Simulation summary

NbNi5 (Cmmm) | HSE06 | unit cell volume (12 atoms): 137.6 Å³ | volume per atom: 11.46 Å³
Cr₃B₄ (chromium boride) (Immm, No. 71) | MACE-MPA-0 (machine-learned potential) | unit-cell volume: 110.9 Å³ | number of formula units Z: 2 | volume per atom: 7.921 Å³
SnSi₇C₈ (R3m, No. 160) | PBE | volume of the unit cell (hexagonal axes): 536.8 Å³ | number of formula units Z: 3 | volume per atom: 11.18 Å³
LiTiVO₄ (lithium titanium vanadium oxide) (P4₁22, No. 91) | r2SCAN | unit cell volume (Z = 4): 287.8 Å³
Y₄BiTe₃ (yttrium bismuth telluride) (Cmmm, No. 65) | r²SCAN+rVV10 | unit cell volume: 471.4 Å³ | number of atoms in the cell: 16 | volume per atom: 29.46 Å³
BaZnOTe (P6₃mc, No. 186) | HSEsol | unit-cell volume (Z = 2): 200.5 Å³
Rh3P2 (P-4m2) | PET-MAD-S 1.6 (machine-learned potential) | conventional cell volume (5 atoms): 69.70 Å³
HfPd2Cu (I4/mmm) | PET-MAD-S 1.6 (machine-learned potential) | cell volume V: 120.8 Å³ | number of atoms in the cell: 8 | volume per atom: 15.10 Å³